Calculated properties

Calculations on NaW7 (P-4m2) with PET-OMAD-S (machine-learned potential) yield a unit cell volume of 127.9 Å³ and a number of formula units Z of 1.
With r2SCAN+D3(BJ), we obtain for Y2InSc3O6 (C2/m) a unit cell volume (24 atoms) of 385.9 Å³.
Calculations on thallium bismuth sulfide (R-3m) with r2SCAN yield a cell volume V (hexagonal axes) of 327.8 Å³, a number of atoms in the cell of 12 and a volume per atom of 27.32 Å³.
Calculations on TaWMo (I4mm) with r2SCAN yield a cell volume V of 98.22 Å³ and a number of formula units Z of 2.